With r2SCAN+rVV10, we obtain for amorphous Si62B21Zr17 oxide (remark: a learned potential made the glass) a vibrational contribution to the entropy at 300 K of 1.79 k_B per atom and an E_ZPE of 103 meV/atom.

With PBEsol+DMFT, we obtain for Co3Pt2Cu (C2/m) (-1.5% isotropic strain within the (001) plane) an electronic specific-heat coefficient γ of 109.32 mJ/(mol K²).

Calculations on Nb5O2 (I4/mmm) with PBEsol+DMFT yield an electronic specific-heat coefficient γ of 12.502 mJ/(mol K²).

With r2SCAN+rVV10, we obtain for AgIn2SbTe2 (Cmc21) a vib. entropy (50 K) of 64.8 J/(mol K), a vib. entropy (100 K) of 135.6 J/(mol K), a vib. entropy (200 K) of 228.0 J/(mol K), a vib. entropy (298 K) of 285.6 J/(mol K), a vib. entropy (600 K) of 388.8 J/(mol K) and a vib. entropy (1000 K) of 465.0 J/(mol K).

With r2SCAN, we obtain for CaPd2Au4 (I4/mmm) an energy above the hull (EAH) of 0.0 meV/atom, a cohesive energy of the solid of 3.88 eV per atom, a total DOS at the Fermi energy of 0.33 per eV per atom, an unrenormalised electronic heat capacity coefficient of 5.39 mJ/(mol K²), a density of 13.33 g cm⁻³ and a formation energy per atom including spin-orbit coupling of -0.456 eV per atom.

Calculations on Zr3NiO (Cmcm) with PBEsol+DMFT yield an electronic specific-heat coefficient γ of 8.720 mJ/(mol K²).

With r2SCAN+rVV10, we obtain for non-crystalline As39Sb16Ge8Te37 (remark: a learned potential made the glass) a vibrational contribution to the entropy at 300 K of 5.38 k_B per atom and an E_ZPE of 22.2 meV/atom.

Calculations on ZnMnSnS4 (Imma) with r2SCAN yield an energy above the hull (EAH) of 41 meV/atom, a cohesive energy of the solid of 3.60 eV per atom, a total DOS at the Fermi energy of 0.06 per eV per atom, an unrenormalised electronic heat capacity coefficient of 0.91 mJ/(mol K²), a density of 4.25 g cm⁻³ and a formation energy per atom including spin-orbit coupling of -0.768 eV per atom.

With r2SCAN, we obtain for Y4AsPSe2 (P2/m) an energy above the hull (EAH) of 1 meV/atom, a cohesive energy of the solid of 5.49 eV per atom, a total DOS at the Fermi energy of 0.35 per eV per atom, an unrenormalised electronic heat capacity coefficient of 6.56 mJ/(mol K²) and a density of 5.38 g cm⁻³.

Calculations on a-Ti70B30 with r2SCAN (remark: a learned potential made the glass) yield a D(E_F) of 0.83 per eV per atom and a bare band specific-heat coefficient γ_b of 2.4 ×10⁻⁴ k_B/K per atom.

Calculations on CaCoNiGe2(100) (I-4m2) (t_film = 7.9 Å) with PBEsol+DMFT yield an electronic specific-heat coefficient γ of 19.195 mJ/(mol K²).

With PBEsol+DMFT, we obtain for Ti2CrIr (P4/mmm) an electronic specific-heat coefficient γ of 7.400 mJ/(mol K²).

Calculations on Cu3SbSe3 (Pnma) with r2SCAN yield a vib. entropy (50 K) of 52.5 J/(mol K), a vib. entropy (100 K) of 126.0 J/(mol K), a vib. entropy (200 K) of 229.6 J/(mol K), a vib. entropy (298 K) of 295.4 J/(mol K), a vib. entropy (600 K) of 415.1 J/(mol K) and a vib. entropy (1000 K) of 504.0 J/(mol K). In experiments on Cu3SbSe3 (Pnma), the standard entropy is 311 J/(mol K) (298 K, EMF).

With PBEsol+DMFT, we obtain for Zr2Ti2Al3 (Cmmm) an electronic specific-heat coefficient γ of 12.628 mJ/(mol K²).

With PET-MAD, harmonic, on a structure that the potential relaxed and DFT didn't, we obtain for Tl2ThF6 (P-62m) (element: F) an upper-to-lower edge frequency ratio of the lowest phonon band gap (machine-learning potential, 1 if no gap) of 1.19, a zero-point energy from a machine-learned potential of 33.3 meV/atom, a vibrational entropy at 298 K from a machine-learning potential of 329.4 J/(mol K), a F-projected average phonon frequency ⟨ω⟩ (ML potential) of 233 cm^-1, a mean force constant ⟨F⟩ of fluorine calculated with a machine-learning interatomic potential of 71 N/m and a 1D u_rms (F, 0 K, ML potential) of 0.0705 Å.

Calculations on La4IrPtAg2 (P2/m) with r2SCAN yield an energy above the hull (EAH) of 63 meV/atom, a cohesive energy of the solid of 4.92 eV per atom, a total DOS at the Fermi energy of 0.71 per eV per atom, an unrenormalised electronic heat capacity coefficient of 13.36 mJ/(mol K²), a density of 8.25 g cm⁻³ and a formation energy per atom including spin-orbit coupling of -0.617 eV per atom.

With r2SCAN+rVV10, we obtain for non-crystalline 60Al2O3–40La2O3 (mol%) (remark: a learned potential made the glass) a vibrational contribution to the entropy at 300 K of 2.25 k_B per atom and an E_ZPE of 74.6 meV/atom.

With r2SCAN, we obtain for Ti5Mn4Rh (P4/mmm) an energy above the hull (EAH) of 4 meV/atom, a cohesive energy of the solid of 4.48 eV per atom, a total DOS at the Fermi energy of 0.67 per eV per atom, an unrenormalised electronic heat capacity coefficient of 15.8 mJ/(mol K²) and a density of 6.79 g cm⁻³.

With r2SCAN, we obtain for MnGa2Se4 (I-4) a heat capacity at constant volume (50 K) of 59.5 J/(mol K), a heat capacity at constant volume (100 K) of 114.1 J/(mol K), a heat capacity at constant volume (200 K) of 154.0 J/(mol K), a heat capacity at constant volume (298 K) of 164.5 J/(mol K), a heat capacity at constant volume (600 K) of 172.2 J/(mol K) and a heat capacity at constant volume (1000 K) of 173.6 J/(mol K).

With PBEsol+DMFT, we obtain for Re7Fe (Fm-3m) (lattice fixed to that of Mn7Fe) an electronic specific-heat coefficient γ of 11.456 mJ/(mol K²).

With r2SCAN+U, we obtain for CuCoV4O12 (P1) a vib. entropy (50 K) of 31 J/(mol K), a vib. entropy (100 K) of 101 J/(mol K), a vib. entropy (200 K) of 245 J/(mol K), a vib. entropy (298 K) of 364 J/(mol K), a vib. entropy (600 K) of 625 J/(mol K) and a vib. entropy (1000 K) of 839 J/(mol K).

Calculations on Ca2GeN2 (P42/mbc) with r2SCAN yield an energy above the hull (EAH) of 0.0 meV/atom, a cohesive energy of the solid of 4.49 eV per atom, a total DOS at the Fermi energy of 0.06 per eV per atom, an unrenormalised electronic heat capacity coefficient of 0.65 mJ/(mol K²) and a density of 3.85 g cm⁻³.

Calculations on Zr3Pd4Zn2 (C2/m) with r2SCAN yield an energy above the hull (EAH) of 69 meV/atom, a cohesive energy of the solid of 4.65 eV per atom, a total DOS at the Fermi energy of 0.64 per eV per atom, an unrenormalised electronic heat capacity coefficient of 13.50 mJ/(mol K²) and a density of 8.82 g cm⁻³.

With r2SCAN, we obtain for ScNi5Ga7 (Imm2) an energy above the hull (EAH) of 54 meV/atom, a cohesive energy of the solid of 4.07 eV per atom, a total DOS at the Fermi energy of 0.39 per eV per atom, an unrenormalised electronic heat capacity coefficient of 12.0 mJ/(mol K²) and a density of 7.86 g cm⁻³.

With PBEsol+DMFT, we obtain for VAgGa2 (P4/mmm) an electronic specific-heat coefficient γ of 5.004 mJ/(mol K²).

Calculations on Sr3Mg7Zn2 (R-3m) with r2SCAN yield an energy above the hull (EAH) of 23 meV/atom, a cohesive energy of the solid of 1.80 eV per atom, a total DOS at the Fermi energy of 0.61 per eV per atom, an unrenormalised electronic heat capacity coefficient of 17.2 mJ/(mol K²) and a density of 2.82 g cm⁻³.

Calculations on Mg4Rh2In3 (C2/m) with r2SCAN yield an energy above the hull (EAH) of 17 meV/atom, a cohesive energy of the solid of 3.15 eV per atom, a total DOS at the Fermi energy of 0.43 per eV per atom, an unrenormalised electronic heat capacity coefficient of 9.18 mJ/(mol K²) and a density of 6.09 g cm⁻³.

With r2SCAN, we obtain for Ti4Co3Ni (R-3m) an energy above the hull (EAH) of 25 meV/atom, a cohesive energy of the solid of 5.08 eV per atom, a total DOS at the Fermi energy of 0.61 per eV per atom, an unrenormalised electronic heat capacity coefficient of 11.52 mJ/(mol K²) and a density of 6.62 g cm⁻³.

Calculations on BaRhCuZn (R3m) with r2SCAN yield an energy above the hull (EAH) of 13 meV/atom, a cohesive energy of the solid of 3.50 eV per atom, a total DOS at the Fermi energy of 0.48 per eV per atom, an unrenormalised electronic heat capacity coefficient of 4.56 mJ/(mol K²) and a density of 6.79 g cm⁻³.

Calculations on CuInO(PO4) (Pnma) with r2SCAN yield a vib. entropy (50 K) of 10.4 J/(mol K), a vib. entropy (100 K) of 38.4 J/(mol K), a vib. entropy (200 K) of 96.8 J/(mol K), a vib. entropy (298 K) of 147.2 J/(mol K), a vib. entropy (600 K) of 258.4 J/(mol K) and a vib. entropy (1000 K) of 352.8 J/(mol K).

Calculations on Rh2CoIn (I4/mmm) with PBEsol+DMFT yield an electronic specific-heat coefficient γ of 28.636 mJ/(mol K²).

With PBEsol+DMFT, we obtain for MoRh3Zn2 (P4/mmm) an electronic specific-heat coefficient γ of 10.110 mJ/(mol K²).